Simulation summary

CoRu2Nb in #123 was studied in PBEsol, where its conventional cell volume (Z = 1) equals 53.64 Å³. Within r2SCAN+U, SrCrO3 in P21/m is found to have a conventional cell volume of 345.6 Å³ and a number of formula units Z of 6. Within r2SCAN+rVV10, HfCl4 in #15 is found to have a conventional cell volume (20 atoms) of 536.4 Å³. Sc3O5 in #1 was studied in r2SCAN, where its conventional cell volume equals 484.0 Å³ and its number of atoms in the cell equals 40. AuK in #221 was studied in r2SCAN, where its conventional cell volume equals 60.48 Å³ and its number of atoms in the cell equals 2. Within EAM (force field), μ-phase Ni6Ta7 is found to have a conventional cell volume (hexagonal axes, Z = 3) of 555.5 Å³. Within r2SCAN+rVV10, wolframite WNiO4 is found to have a conventional cell volume (Z = 2) of 125.9 Å³ and a volume per atom of 10.49 Å³. Within r2SCAN, Sr2SiO6C in #4 is found to have a conventional cell volume of 276.0 Å³ and a number of formula units Z of 2. Au3GeSb2 in #139 was studied in r2SCAN, where its conventional cell volume (12 atoms) equals 266.4 Å³. Within LDA, omega-phase Ti is found to have a conventional cell volume (3 atoms) of 47.79 Å³. Within r2SCAN+D4, alpha-UB2C is found to have a conventional cell volume (Z = 2) of 84.94 Å³. Within PBE, CdIn4As4S in R3m is found to have a conventional cell volume (hexagonal axes) of 869.4 Å³, a number of formula units Z of 3 and a volume per atom of 28.98 Å³.